Simulation summary

Compound & Functional & Result \\
\hline
film of Pt$_2$Ge$_3$(100) on Cu(111), lattice match 3 & r2SCAN+rVV10 & shortest film–substrate distance 2.40 Å; interfacial contact potential -0.259 eV \\
film of Sn(110) on As$_2$O$_5$(101) & r2SCAN+rVV10 & shortest film–substrate distance 2.02 Å; interfacial dipole -1.44 eV \\